Calculated properties

Task: estimate the r2SCAN result for AgPt$_{2}$Ca$_{3}$ (P4/mmm, tetragonal).
Answer: real permittivity ε′ at 633 nm -16 and absorptive part ε$_{2}$ of the complex permittivity for 633 nm light 12

Task: estimate the r2SCAN+rVV10 result for HgRb$_{6}$Se$_{4}$ (P6$_{3}$mc, hexagonal).
Answer: hole eff. mass (ab plane) 10 m₀ and m$_{h}$* (∥ c) 1.4 m₀

Task: estimate the r2SCAN result for Mo2FePt (P4/mmm).
Answer: bare plasma frequency ω$_{pl}$ 5.23 eV, Fermi-surface rms average of v$_{F}$ 4.59 ×10⁵ m/s, product of resistivity and mean free path 8.87 ×10⁻¹⁶ Ω m², ħω_p,min 4.54 eV, plasma frequency along the direction where it is highest 5.55 eV and product of resistivity and electron mean free path along the most favourable axis 8.07 ×10⁻¹⁶ Ω m²

Task: estimate the r2SCAN+rVV10 with HSE06 band edges result for Pnma SrSnO3(001) on I-42d CuGaSe2(110).
Answer: hole barrier from SrSnO$_{3}$ into CuGaSe$_{2}$ -2.92 eV and electron barrier from CuGaSe$_{2}$ into SrSnO$_{3}$ -0.709 eV

Task: estimate the r2SCAN+rVV10 result for ikunolite (Bi4S3) (R-3m).
Answer: reflectance at a wavelength of 450 nm 51 %, reflectance at a wavelength of 550 nm 41 %, reflectance at a wavelength of 633 nm 39 % and reflectance at a wavelength of 650 nm 39 %

Q: What does HSE06+D3 give for InSbS$_{4}$ (P2/m, monoclinic) (uniaxial [010] strain of -1%) (remark: without LO-TO splitting)?
A: The ω$_{max}$(Γ) is 362 cm^-1.

Task: estimate the r2SCAN result for AlGaPt$_{2}$La (P4/nmm, tetragonal).
Answer: CIELAB lightness 78, colour parameter a* 4 and C* (CIELAB color) 6

Task: estimate the r2SCAN+U result for CoGe$_{2}$F$_{6}$ (C2/c, monoclinic).
Answer: atomic volume 14.8 Å3/atom

Task: estimate the r2SCAN result for Fe$_{6}$MgP$_{4}$ (P$\bar{6}$m2, hexagonal).
Answer: real permittivity ε′ at 633 nm 5.0 and absorptive part ε$_{2}$ of the complex permittivity for 633 nm light 18

Task: estimate the r2SCAN+U result for MnAc$_{2}$O$_{4}$ (P4$_{2}$/ncm, tetragonal).
Answer: magnetic moment 0.00 μB per atom

Task: estimate the r2SCAN with HSE06 band edges result for O vacancy in Dy2O3 (Ia-3).
Answer: ZPL energy for hole capture by the +1 charge state 2.97 eV, mean phonon energy E$_{ph}$ for capture of a hole by the +1 charge state 45 meV and vertical emission energy for radiative hole capture by the +1 state 1.97 eV

Task: estimate the LDA result for Ni2PdO4 (Cmmm).
Answer: magnetic moment 0.00 μB per atom

Q: What does r2SCAN give for BeMgSe$_{2}$ (I$\bar{4}$2d, tetragonal) (absolute temperature 300 K)?
A: The lattice thermal conductivity (k$_{L}$) is 19 W/mK, the lattice thermal conductivity without isotope scattering is 21 W/mK, the κ$_{L}$ at 100 nm grain size is 8.8 W/mK, the lattice thermal diffusivity is 11 mm²/s, the ρc_v is 1.68 MJ/(m³ K) and the mode-heat-capacity-weighted average anharmonic linewidth as a percentage of frequency is 0.62.

Task: estimate the r2SCAN+rVV10 result for ordered SrSe$_{0.8}$S$_{0.2}$ (I4/mmm, tetragonal).
Answer: average electron effective mass 0.40 m₀

Q: What does PBEsol give for Sr3Lu2O5Te (P4/mmm)?
A: The C33 is 103.9 GPa, the C44 is 28.09 GPa, the Poisson's ratio (Voigt–Reuss–Hill average) is 0.311, the speed of sound (longitudinal, polycrystalline) is 4.417 km/s, the transverse acoustic velocity v$_{T}$ in polycrystalline form is 2.312 km/s and the Debye temperature (elastic) is 291.1 K.

Task: estimate the r2SCAN result for Sr$_{2}$BaF$_{8}$ (Cm, monoclinic).
Answer: mean Ba Bader volume 23.3 Å^3, mean Sr Bader volume 16.5 Å^3 and mean F Bader volume 14.9 Å^3